DFT results

r²SCAN gives IrRu<sub>2</sub>Nb (space group P4/mmm, No. 123) a volume of 14.6 Å³ per atom.
PBEsol gives ordered Zr<sub>0.5</sub>Ti<sub>0.5</sub>NiSn (space group P-4m2, No. 115) a longitudinal speed of sound in a polycrystal of 5.546 km/s, a transverse speed of sound in a polycrystal of 3.140 km/s and an elastic Debye temperature of 398.2 K.
r²SCAN predicts that CuCo<sub>3</sub>Zr<sub>5</sub> (space group I4mm, No. 107) (remark: the magnetic order is undecided) has a net moment of 0.00 μB per atom.
r²SCAN predicts that AlPtNi (space group I4mm, No. 107) has a resistivity times mean free path, ρλ (in the basal plane) of 9.581 10⁻¹⁶ Ω m² and a resistivity times mean free path, ρλ (along c) of 9.756 10⁻¹⁶ Ω m².
PBE predicts that the PbSiO<sub>4</sub>(1 0 0) surface (space group Pmn2<sub>1</sub>, No. 31) (d<sub>slab</sub> = 7.5 Å) has a surface electron affinity of 6.27 eV.
PBEsol+DMFT at 600 K, paramagnetic gives Ni<sub>2</sub>BiLaO<sub>6</sub> (space group R3, No. 146) (double counting: following, kelvin: 600) a paramagnet's gap by DMFT of 0.8 eV, a paramagnet's largest lasting local moment along one axis by DMFT of 1.8 μB and a largest instantaneous local moment along one axis by DMFT of 1.89 μB.
r2SCAN+U predicts that MoGaFe<sub>4</sub>O<sub>8</sub> (space group Cm, No. 8) has an energy of formation of -1.76 eV per atom.
r²SCAN predicts that Cu<sub>2</sub>KF<sub>6</sub> (space group I4<sub>1</sub>/amd, No. 141) has a density of 3.63 g/cm³, a cohesive energy of 3.64 eV/atom and a states at Fermi level of 0.141 per eV per atom.